First-principles data

Calculations on MnVBi2 in P-3m1, No. 164 with PBE yield a volume of the unit cell of 91.98 Å³, a number of formula units Z of 1 and a volume per atom of 22.99 Å³.